Simulation summary

HSE06 with spin–orbit coupling run on In2GeTe (No. 122) finished: undoped Seebeck coefficient (300 K) = -506 μV/K, undoped Seebeck coefficient (600 K) = -254 μV/K, undoped Seebeck coefficient (900 K) = -169 μV/K
HSE06 run on RuNdAsO (No. 129) finished: undoped Seebeck coefficient (a, 300 K) = 1 μV/K, undoped Seebeck coefficient (a, 600 K) = 3 μV/K, undoped Seebeck coefficient (a, 900 K) = 5 μV/K, undoped Seebeck coefficient (c, 300 K) = -9 μV/K, undoped Seebeck coefficient (c, 600 K) = -5 μV/K, undoped Seebeck coefficient (c, 900 K) = 10 μV/K